According to r2SCAN meta-GGA, Cd3ZnTe4 (space group I-42m, no. 121) has a hole Fröhlich polaron binding energy of 14 meV and a large-polaron binding energy for electrons of 6 meV.
According to r2SCAN meta-GGA, InAlP2 (space group I-42d, no. 122) has a hole Fröhlich polaron binding energy of 19 meV and a large-polaron binding energy for electrons of 15 meV.
According to r2SCAN meta-GGA, silver indium sulfide (space group R-3m, no. 166) has a hole Fröhlich polaron binding energy of 35 meV and a large-polaron binding energy for electrons of 29 meV.